Computed values

DFT (r2SCAN) run on SrB12Cl12 (P31c) finished: heat of formation = -1.04 eV atom⁻¹
r2SCAN+U and HSE06 run on La4V5Si4O22 (P-1) finished: highest polar longitudinal optical phonon frequency = 1179 1/cm
HSE06+SOC run on In2HfS3 (P21/m) finished: Seebeck coefficient S (undoped, DOS scattering, 300 K) = -20 uV/K, Seebeck coefficient S (undoped, DOS scattering, 600 K) = -5 uV/K, Seebeck coefficient S (undoped, DOS scattering, 900 K) = 5 uV/K
DFT (r2SCAN) run on orthorhombic U finished: lightness in the CIE L*a*b* color space = 86, CIELAB a* (+ red, − green) = -1, b* value = 1, chroma (C*_ab) = 1
r2SCAN+rVV10 run on ordered TlI0.25Br0.75 (Cmmm) finished: ΔE(VB1–VB2) = 0.06 eV
DFT (r2SCAN) run on WCrNi14 (P4/mmm) finished: PDOS(E_F) of tungsten 5d orbitals per eV per atom of W = 0.55, PDOS(E_F) of chromium 3d orbitals per eV per atom of Cr = 1.08, PDOS(E_F) of nickel 3d orbitals per eV per atom of Ni = 1.13
hybrid DFT (HSE06) run on RhNi2Co3 (Fddd) finished: calculated bandgap energy = 0.00 eV
r2SCAN+U run on Ir2FeSr6O12 (C2/m) finished: arithmetic mean of the phonon frequencies = 283 1/cm, Debye temperature Θ_D based on the mean phonon frequency ⟨ω⟩ = 542 K, largest phonon band gap = 30 1/cm, energy of zero-point lattice vibrations = 52.6 meV per atom, specific isochoric heat capacity c_v at T = 298 K = 0.378 J/g·K
r2SCAN+SOC run on beta-Na3SbS4, p-type carriers finished: absolute Seebeck coefficient S(T = 900 K) at doping level N = 1e+18 cm⁻³ = 776 uV/K, absolute Seebeck coefficient S(T = 900 K) at doping level N = 1e+19 cm⁻³ = 578 uV/K, absolute Seebeck coefficient S(T = 900 K) at doping level N = 1e+20 cm⁻³ = 380 uV/K, absolute Seebeck coefficient S(T = 900 K) at doping level N = 1e+21 cm⁻³ = 192 uV/K
r2SCAN+U run on MnLiGe2O6 (C2/c) finished: magnitude of e²qQ/h at the Mn site = 16.0 MHz, highest nuclear quadrupole resonance frequency of manganese = 4.36 MHz, V_zz(Ge) = -5.29 ×10²¹ V/m², EFG asymmetry parameter η at the Ge site = 0.66, magnitude of e²qQ/h at the Ge site = 25.0 MHz, highest nuclear quadrupole resonance frequency of germanium = 4.02 MHz
hybrid DFT (HSE06) run on Cu2SrO2 (I4_1/amd), +1.5% uniaxial strain parallel to [110] finished: atomic volume = 15.0 A^3/atom
r2SCAN with HSE06 band edges run on La2O6S (C2/c), calcium substituting for lanthanum (remark: further charges may be stable) finished: (+2/+1) CTL above the VBM = 0.96 eV, (+2/+1) CTL below the CBM = 5.84 eV, (+1/-1) CTL above the VBM = 1.21 eV, (+1/-1) CTL below the CBM = 5.58 eV
r2SCAN+rVV10 run on PdNiSn4 (P21/c) finished: near-Fermi-level density of states (DOS, window half-width ≈ 0.4 eV) = 0.347 states/eV per atom
hybrid DFT (HSE06) run on I-42d CuAlTe2(001) on F-43m GaSb(100), fit 2 (remark: not checked against measurements) finished: VBO (CuAlTe2 − GaSb) = -0.28 eV, CBO (CuAlTe2 − GaSb) = 1.18 eV
r2SCAN shifted to the HSE06 gap run on Zn2MnN3 (Cmc21) finished: calculated blueshift of the absorption onset from the bandgap = 0.10 eV, direct absorption onset at α = 10 μm⁻¹ = 2.33 eV, optical absorption coefficient for vertical transitions at a wavelength of 589 nm = 7.5 per μm, limiting efficiency of a 0.5-micrometre-thick solar cell based on the direct absorption spectrum = 27.9 %
DFT (r2SCAN) run on SnIn2Au3 (P2_1/m) finished: ħω_p = 6.56 eV, rms Fermi velocity ⟨v_F²⟩^(1/2) = 9.99 ×10⁵ m/s, figure of merit ρ_0λ = 12.0 ×10⁻¹⁶ Ω m², smallest principal plasma frequency = 5.97 eV, Drude plasma energy (maximum over directions) = 7.10 eV, product of bulk resistivity and mean free path (ρ_0λ) along the optimal axis = 10.4 ×10⁻¹⁶ Ω m²